rev-vdW-DF2 gives Br6 Cs2 Ga1 Sb1 in R-3, rhombohedral a total magnetic moment per atom of 0.00 Bohr magnetons per atom.

DFT-HSE06 predicts that C2 F3 K1 O3 in P1, triclinic has a calculated band-gap energy of 7.55 eV.

rev-vdW-DF2 predicts that a nanosheet of Ta2 Te1 in P4/nmm, tetragonal (1 layer) has a cleaving energy of 0.51 J m⁻².

DFT-PBEsol gives In1 Mg1 Sc1 in P63/mmc, hexagonal a mass density of 4.74 g cm⁻³ and a density of states at the Fermi level of 0.22 per eV per atom.